When A15 Ta₃Au is calculated with DFT (PBEsol), the volume of the unit cell is 138.7 Å³ and the number of formula units Z is 2.
We ran PBE+D3 on NaBiBr₂F₂ in Pmma and found that its volume of the unit cell is 241.4 Å³, its number of formula units Z is 2 and its volume per atom is 20.12 Å³.
We ran r2SCAN+rVV10 on CsMgBi in P4/nmm and found that its volume of the unit cell is 225.2 Å³ and its number of atoms in the cell is 6.
When tellurium diiodide (TeI₂) in P4₂/mnm is calculated with r2SCAN+D3(BJ), the volume of the unit cell (6 atoms) is 295.0 Å³.
When matlockite-type barium fluoroiodide in P4/nmm is calculated with r2SCAN meta-GGA, the volume of the unit cell is 176.0 Å³, the number of formula units Z is 2 and the volume per atom is 29.34 Å³.
We ran PET-MAD-S 1.6 (machine-learned potential) on AlBNP in Cm and found that its volume of the unit cell is 189.9 Å³ and its number of atoms in the cell is 16.
When Au₅Cu₃ in I4mm is calculated with MACE-MPA-0 (machine-learned potential), the volume of the unit cell (Z = 2) is 254.9 Å³ and the volume per atom is 15.93 Å³.
When SbTe in I4/mmm is calculated with r2SCAN meta-GGA, the volume of the unit cell (8 atoms) is 255.9 Å³.
When Sr₂SeF₂ in I4/mmm is calculated with r2SCAN meta-GGA, the volume of the unit cell (10 atoms) is 206.7 Å³.
We ran r2SCANh on CsYCdSe3 in Cmcm and found that its volume of the unit cell (Z = 4) is 769.2 Å³.
We ran DFT (PBEsol) on MgCd3Te3S in Cm and found that its volume of the unit cell (16 atoms) is 498.9 Å³.
We ran PET-MAD-S 1.6 (machine-learned potential) on HfZr2TiO8 in Cmmm and found that its volume of the unit cell is 291.7 Å³ and its number of atoms in the cell is 24.
We ran DFT (PBE) on antifluorite lithium sulfide in Fm-3m and found that its volume of the unit cell (Z = 4) is 185.3 Å³ and its volume per atom is 15.44 Å³.
We ran r2SCAN+rVV10 on Ho₂O₂(CN₂) in P-3m1 and found that its volume of the unit cell is 94.64 Å³, its number of formula units Z is 1 and its volume per atom is 13.52 Å³.
When V₃B₂ in P4/mbm is calculated with DFT (PBEsol), the volume of the unit cell (Z = 2) is 96.32 Å³.
We ran r2SCAN+rVV10 on PrPt in Pnma and found that its volume of the unit cell (8 atoms) is 194.0 Å³ and its volume per atom is 24.25 Å³.
We ran r2SCAN meta-GGA on Mg₂Hg₄Se₅Te in P3m1 and found that its volume of the unit cell is 354.0 Å³, its number of atoms in the cell is 12 and its volume per atom is 29.50 Å³.
When W₂Ru₅Cu in Amm2 is calculated with HSEsol+SOC, the volume of the unit cell (Z = 2) is 214.2 Å³ and the volume per atom is 13.39 Å³.
We ran DFT-LDA on MoNi₂ in Cmcm and found that its volume of the unit cell is 139.6 Å³, its number of atoms in the cell is 12 and its volume per atom is 11.63 Å³.
We ran r2SCAN+U on Bi₂MnTiO₆ in R3 and found that its volume of the unit cell (hexagonal axes, 30 atoms) is 395.4 Å³ and its volume per atom is 13.18 Å³.
When RbPd₂F₅ in Imma is calculated with r2SCAN meta-GGA, the volume of the unit cell (32 atoms) is 519.4 Å³.
We ran r2SCAN meta-GGA on ScCuIn₂ in I4/mmm and found that its volume of the unit cell (16 atoms) is 310.4 Å³.
We ran DFT (PBEsol) on Cu2Sb-type manganese aluminum germanide in P4/nmm and found that its volume of the unit cell is 86.28 Å³ and its number of atoms in the cell is 6.
We ran r2SCAN+U on SrCaTiNbO₆ in F-43m and found that its volume of the unit cell (Z = 4) is 494.0 Å³ and its volume per atom is 12.35 Å³.